DFT results

RbNdTi2O6 [#123]; DFT (r2SCAN); density: 4.53 g/cm³; energy above competing phases: 46 meV/atom
La2Ru3Si3 [#129]; DFT (r2SCAN); density: 7.19 g/cm³; energy above competing phases: 3 meV/atom; cohesive energy: 6.00 eV/atom; states at Fermi level: 0.50 per eV per atom
Y2Pt3Si [Cmce]; DFT (r2SCAN); density: 11.40 g/cm³; energy above competing phases: 57 meV/atom; cohesive energy: 6.24 eV/atom; states at Fermi level: 0.50 per eV per atom
double perovskite Sr2ErRuO6; DFT (r2SCAN); density: 6.64 g/cm³; energy above competing phases: -36 meV/atom